Computed values

r²SCAN gives 6H-Ba₃SrTa₂O₉ an elastic constant C11 of 166 GPa, an elastic constant C12 of 76.7 GPa, an elastic constant C13 of 64.7 GPa, an elastic constant C33 of 106 GPa and an elastic constant C44 of 37.4 GPa.
r2SCAN+rVV10 predicts that Sr₄P₂BrCl (P2/m, No. 10) has an elastic constant C11 of 73.0 GPa, an elastic constant C12 of 20.8 GPa, an elastic constant C13 of 21.3 GPa, an elastic constant C22 of 73.1 GPa, an elastic constant C23 of 21.4 GPa and an elastic constant C33 of 48.6 GPa.
r²SCAN gives TiFe₄Al₈ (I4/mmm, No. 139) an elastic constant C11 of 289 GPa, an elastic constant C12 of 44.4 GPa, an elastic constant C13 of 41.6 GPa, an elastic constant C33 of 296 GPa, an elastic constant C44 of 68.4 GPa and an elastic constant C66 of 82.4 GPa.
r2SCAN+rVV10 and r2SCAN predicts that Ba2MgAs2 (Ibam) has a position of the strongest infrared absorption band of 243 cm^-1, an IIR of the strongest band of 328 km/mol, a combined IR intensity of all vibrational modes of 1509 km/mol and a highest polar LO phonon frequency of 291 cm^-1.
r2SCAN+rVV10 predicts that TiRe (110) [Pm3̄m]/BaPdS₂ (110) [Cmcm] (remark: this method failed a lab check: work of separation) has a work of separation of 2.82 J/m².
PBEsol predicts that ZrRhPtIn (I4̄m2, No. 119) has a single-crystal elastic constant C13 of 161.0 GPa, a single-crystal elastic constant C33 of 279.0 GPa, a single-crystal elastic constant C44 of 76.62 GPa, a Drude plasma energy ħω_p averaged over directions of 2.013 eV, a bare c-axis plasma frequency ωp,c of 2.680 eV and a ⟨ρλ⟩ (orientational average) of 53.40 10⁻¹⁶ Ω m².
r²SCAN gives the V_As-Se_As complex in cubic gallium arsenide (remark: Se_As–v_As can rearrange into a lower defect) a metastable charge-state transition level (+1/+2) referenced to the VBM of 0.33 eV.
HSE06 gives Rb2SeCl6 (Fm-3m) a calculated minimum direct energy gap of 3.615 eV, a directionally averaged hole effective mass (harmonic mean) of 2.335 m₀, a shear modulus (VRH average) of 6.42 GPa, a modulus of elasticity (Hill average) of 16.28 GPa, a single-crystal elastic constant C11 of 18.58 GPa and a single-crystal elastic constant C12 of 8.18 GPa.
r²SCAN predicts that ScMoC2 (P63/mmc) has an optical dielectric constant (real part, 633 nm) of 10 and an imaginary dielectric function ε2(633 nm) of 16.
r2SCAN+U and HSE06 predicts that K₂NiO₂ (I4/mmm, No. 139) has an ε(0) of 6.0.
HISS+SOC gives ZnSn2C3N6 (C2/m) (at 16 GPa) a calculated minimum direct energy gap of 1.794 eV.
r²SCAN gives LaYC₃ (I2₁3, No. 199) an optical reflectivity R at 450 nm of 26 %, an optical reflectivity R at 550 nm of 36 %, an optical reflectivity R at 633 nm of 63 % and an optical reflectivity R at 650 nm of 65 %.
r2SCAN+U+rVV10 gives CaO3 (Aea2) a bulk modulus B0 of 85 GPa.
r²SCAN predicts that In₂(TeO₃)₃ (Pnma, No. 62) has a bulk modulus B0 of 62 GPa.
r2SCAN+rVV10 with HSE06 band edges gives O_As in Cd₂Sn₂AsP₃ (C2, No. 5) (remark: further charges may be stable) a zero-phonon line for hole capture in charge state -1 of 0.69 eV, a Franck-Condon shift dFC for capture of a hole by a center of charge -1 of 0.24 eV, an average phonon energy for hole capture in charge state -1 of 25 meV, a classical activation barrier to radiationless hole capture at a centre of charge -1 of 0.20 eV, a PL peak position for radiative hole capture by the -1 charge state of 0.45 eV and a PL band width W(300 K) for hole capture by the -1 state of 0.27 eV.
PBEsol gives FeSbTe (P21/c) (+0.75% uniaxial strain along [100]) a calculated E_gap of 0.35 eV.
r2SCAN+U+rVV10 predicts that Cs2WBr4F2 (I4/mmm) has a convex hull distance ΔE_hull of 67 meV per atom and a volumetric mass density of 4.63 g/cm³.
r²SCAN gives Sc₂Mg (P3̄m1, No. 164) an optical reflectivity R at 450 nm of 59 %, an optical reflectivity R at 550 nm of 53 %, an optical reflectivity R at 633 nm of 54 % and an optical reflectivity R at 650 nm of 55 %.
PBEsol gives B₈P₃As₄Sb (Pm, No. 6) (remark: doubtful) a mean electronic dielectric constant ε∞ of 10.00 and an isotropically averaged refractive index n(λ → ∞) of 3.163.
r2SCAN+rVV10 predicts that Rb3Y3SnS8 (R-3m) has an electron DOS effective mass of 0.46 m₀, an effective conduction band density of states (300 K) of 7.8e+18 per cm³, an energy distance from the lowest conduction band to the next of 1.94 eV, an effective mass (holes) of 1.0 m₀, a density-of-states mass md* for holes of 2.1 m₀ and a Nv at 300 K of 7.9e+19 per cm³.
MS0 predicts that B₂NSb (R3m, No. 160) has a N(E) within ~0.2 eV of EF of 0.128 states/eV per atom.
LDA gives the (101̄0) surface of Ca₂Pd (P6̄2m, No. 189) (20.5 Å thick film) (remark: doubtful: it includes the strain energy of another functional's geometry) a surface energy of 0.76 J/m².
r²SCAN gives Ag₂TeO₄ (silver tellurate) (C2/c, No. 15) a minimum site-exchange energy of two unlike atoms of 2.69 eV.
r²SCAN gives Ti₄CN₃ (Pm3̄m, No. 221) a Drude plasma energy of 6.5 eV, a Fermi-surface rms of the electron group velocity of 0.66 ×10⁶ m/s, a logarithmic average phonon frequency ω_log of 36 meV, a ħω̄_2 of 45 meV, an electron-phonon coupling constant λ times mean square phonon energy of 1200 meV² and a λ-weighted median phonon energy of 33 meV.